Zr2Si (dizirconium silicide) (space group #140), interstitial C atom (C_i) / r2SCAN / C binding energy (one added atom): -0.72 eV / ΔV on adding one C atom: 10.2 Å^3 / change in total magnetization of the cell upon insertion of one C atom: 0.00 μB